formula, space group, functional, calculated band gap [eV]
F6OsRb, No. 166, HSE06, 3.83